Calculated properties

compound  space group  theory  remark  formation enthalpy [eV per atom]
KFe2Al3Si2O10(OH)2  #1  DFT-r2SCAN  -  -2.53
Pt16BiSb  #12  AM05  doubtful: it includes the strain energy of another functional's geometry  -0.04
YHfRh2  #123  DFT-r2SCAN  -  -0.84
Cs3CaIn3I8  R-3m  r²SCAN+rVV10  -  -1.23
FeTaN2  #194  DFT-r2SCAN  -  -0.69
Fe3Co7  P4/mmm  DFT-r2SCAN  -  -0.13
Nb7Ir6  #166  DFT-r2SCAN  -  -0.54
Be2Ge5N8  C2/m  DFT-r2SCAN  -  -0.42
RaRhCuH6  C2/m  r²SCAN+rVV10  -  -0.36
KAuS  #63  r²SCAN+rVV10  -  -0.77
LuSc5WN8  Immm  DFT-r2SCAN  -  -1.77
SrYB12  #123  DFT-r2SCAN  -  -0.51
orthorhombic YFeO3  -  HSEsol  -  -2.85
Ge7SSe5Te  #160  PET-OMAD-S (machine-learned potential)  -  -0.22
BiCdO2Cl  #11  r²SCANh  -  -1.37
Y5Si2O12  #12  MACE-MPA-0 (machine-learned potential)  -  -3.37